Calculated properties

r2SCAN+U gives MnGa$_{2}$WO$_{8}$ (Cmmm, No. 65) an average Bader charge of Mn of 2.05 e, an average Bader charge of Ga of 2.05 e, an average Bader charge of W of 3.26 e and an average Bader charge of O of -1.18 e.
r2SCAN+U predicts that VP$_{2}$O$_{7}$ (P2$_{1}$/c, No. 14) has an electric field gradient V$_{zz}$ at V of 6.77 ×10²¹ V/m², an asymmetry parameter of the electric field gradient at V of 0.04, an absolute value of eQV_zz/h at the vanadium nucleus of 8.51 MHz and a highest zero-field quadrupole resonance frequency of the V nuclei of 1.82 MHz.
r2SCAN+rVV10 gives ZnSiF$_{6}$·6H$_{2}$O (R-3, No. 148) an E$_{f}$ of -1.74 eV/atom.
r²SCAN gives double perovskite Ca$_{2}$ScTaO$_{6}$ a valence-band hole effective mass at an angle of 11° to the reciprocal axis c* of 2.3 m_e, a hole effective mass at 11° from the a axis of 5.2 m_e and a hole mass along the b-axis of 6.2 m_e.
HISS predicts that Sb substituting for Se (site 2 of 3) in Ba$_{6}$SSe$_{5}$ (C2/m, No. 12) (1 in every 20 substituted) has a theoretical occupied-unoccupied gap of 1.221 eV, a net spin magnetic moment per cell of 1 μB and a largest single-site spin moment (m$_{max}$) of 0.605 μB.
PBEsol predicts that Ge$_{5}$STe$_{4}$ (Imm2, No. 44) (remark: doubtful: the gap is so narrow that the bands may be inverted) has a m$_{h}$* (harmonic average over directions) of 0.096 m_e.
PBEsol predicts that MoNi3Ag4 (R3m) (on the lattice of CoNi3Ag4) has a total magnetic moment per atom of 0.10 Bohr magnetons per atom.
r²SCAN gives Pd$_{14}$AuSn (Amm2, No. 38) an E$_{f}$ of -0.11 eV/atom.
r²SCAN gives Ca$_{9}$B$_{2}$C$_{4}$Cl$_{8}$ (Cmcm, No. 63) a number of 2p electrons per boron atom in filled states of 2.5, a number of 2p electrons per carbon atom in filled states of 4.0, an occupied C 2p band centre relative to the VBM of -1.65 eV, a number of 3p electrons per chlorine atom in filled states of 5.8 and an occupied Cl 3p band centre relative to the VBM of -5.18 eV.
r²SCAN gives the (001) surface of GdGa (Cmcm) (ending in GdGa over GdGa) an E$_{surf}$ of 1.29 J m-2.
r2SCAN with HSE06 band edges predicts that a vacancy on the S sublattice in RbPt$_{2}$S$_{3}$ (R-3m, No. 166) (Δμ at the growth limit of lowest defect ΔH$_{f}$) has a defect formation enthalpy with the Fermi energy at midgap of 1.71 eV.
r²SCAN predicts that Ti3Nb2B6 (Cmmm) has an intraband plasma frequency of 4.13 eV, a Fermi velocity v$_{F}$ (rms) of 4.71 ×10⁵ m/s, a product of resistivity and mean free path of 14.6 ×10⁻¹⁶ Ω m², an ω$_{p}$,min of 2.97 eV, a maximum Drude plasma frequency of 5.31 eV and a figure of merit ρλ along the optimal transport axis of 8.87 ×10⁻¹⁶ Ω m².
PBEsol gives CdZnSe$_{2}$ (Pmc2$_{1}$, No. 26) a m$_{h}$* (harmonic average over directions) of 0.206 m_e.
r²SCAN gives CuSbSe (Pnma, No. 62) a total magnetic moment per atom of 0.00 Bohr magnetons per atom.
r2SCAN+U gives fresnoite-type Rb$_{2}$V$_{3}$O$_{8}$ (T = 300 K) a κ-weighted median phonon group velocity for transport along the least conductive direction of 1.7 km s⁻¹ and a median phonon lifetime (heat-carrying modes, minimum-κ direction) of 2.9 ps.
r²SCAN predicts that Sr$_{2}$PdTiO$_{6}$ (P2$_{1}$/c, No. 14) has an average Bader charge of Sr of 1.63 e, an average Bader charge of Pd of 1.54 e, an average Bader charge of Ti of 2.31 e and an average Bader charge of O of -1.19 e.
r2SCAN shifted to the HSE06 gap gives Gd$_{3}$YV$_{4}$O$_{16}$ (C222, No. 21) a n$_{∞}$ of 2.04, an optical dielectric constant of 4.17, a RI at 589 nm of 2.09, a birefringence in the long-wavelength limit of 0.163, a birefringence Δn at 589 nm of 0.177 and an Abbe number (ν$_{d}$) of 28.
r²SCAN predicts that Ag$_{2}$Ga$_{3}$ (C2/c, No. 15) has an Ag 4d partial density of states at the Fermi level per eV per Ag atom of 0.057, a Ga 4s partial density of states at the Fermi level per eV per Ga atom of 0.085 and a Ga 4p partial density of states at the Fermi level per eV per Ga atom of 0.32.
r²SCAN predicts that MgInSn$_{6}$ (P4/mmm, No. 123) has an intraband plasma frequency of 7.64 eV, a Fermi velocity v$_{F}$ (rms) of 11.2 ×10⁵ m/s, a product of resistivity and mean free path of 10.0 ×10⁻¹⁶ Ω m², an ω$_{p}$,min of 7.51 eV, a maximum Drude plasma frequency of 7.90 eV and a figure of merit ρλ along the optimal transport axis of 9.49 ×10⁻¹⁶ Ω m².
r²SCAN gives NiPdAl$_{2}$ (P4/mmm, No. 123) an incompressibility of 174 GPa.
an estimate of Ce³⁺'s light (r2SCAN+U ΔSCF and a learned potential's force constants, scaled to measurement) gives RaLaAlO$_{4}$ (P2$_{1}$2$_{1}$2$_{1}$, No. 19) an estimated Ce³⁺ 5d→4f emission energy of 3.00 eV.
r2SCAN+rVV10 with HSE06 band edges predicts that F substituting for S in wurtzite CdS (Δμ at the growth limit of lowest defect ΔH$_{f}$) has an energy of formation for net charge +1 with the electron chemical potential at the VBM of -0.59 eV and an energy of formation for net charge -1 with the electron chemical potential at the VBM of 3.47 eV.
r2SCAN+U predicts that Gd$_{2}$MnCrO$_{6}$ (P2$_{1}$/c, No. 14) has a m(Gd) of 6.85 μB, a m(Cr) of -2.42 μB and a m(Mn) of -3.32 μB.
r2SCAN+rVV10 predicts that K$_{5}$Pb$_{2}$S$_{5}$ (C2/m, No. 12) (remark: has imaginary modes) has a minimum phonon frequency (negative if imaginary) of -110 1/cm and an upper limit of the phonon spectrum of 294 1/cm.
r2SCAN+rVV10 predicts that Y$_{3}$BiSe$_{2}$ (P-3m1, No. 164) has an occupied Se 4p band center relative to the Fermi level of -5.25 eV.
HSE06 gives AgF (P63/mmc) (+2.4% biaxial strain in the (0001) plane, other dimensions held) (remark: doubtful: it relaxed to a cell whose proportions differ from the given one's by over 8%) a min. optical phonon freq. at Γ (imag. as negative) of 51.29 1/cm.
r2SCAN+rVV10 gives EuZnCl$_{4}$ (I4$_{1}$/a, No. 88) an average Bader charge of Eu of 1.61 e, an average Bader charge of Zn of 1.21 e and an average Bader charge of Cl of -0.70 e.
HSE06 gives Sr2CoRhO6 (C2/m) a max abs(m) in Co atomic spheres of 3.01 μB, a max abs(m) in Rh atomic spheres of 1.06 μB and a max abs(m) in O atomic spheres of 0.25 μB.
r²SCAN gives Hf$_{2}$GeSb (P6$_{3}$/mmc, No. 194) an unscreened Drude plasma energy of 3.89 eV, a minimum unscreened plasma energy over polarizations of 2.28 eV, a lowest plasmon excitation energy of 17.78 eV, a solar energy absorption of an opaque layer of 53 %, a luminous transmittance of a 10 nm thick film of 23 % and a width of the energy range where the principal components of Re ε differ in sign of 0.18 eV.
r2SCAN+U gives hausmannite (Mn$_{3}$O$_{4}$) a total magnetic moment per atom of 0.00 Bohr magnetons per atom. In experiments on it, the saturation moment per atom is 0.264 μB (body-centred tetragonal, 0 K).
DD-RSH-CAM predicts that interstitial Ag in MgO (Fm-3m) (remark: further charges may be stable) has an ε(−/0) − E$_{v}$ of 7.72 eV and an E$_{c}$ − ε(−/0) of 0.85 eV.
r2SCAN+rVV10 predicts that a dilute solid solution of selenium in Eu$_{3}$InO (Pm-3m, No. 221) (remark: it replaces In) has a dissolution energy at saturation of 0.79 eV and a solute misfit volume of -8.6 Å³ per solute atom.